Computed values

AgAu5(001) slab [C2/m] / r2SCAN (remark: on the AgAu2 side of (001), next to Ag and Au) / r2SCAN dissociative adsorption energy of H2 (adjacent fragments): 0.26 eV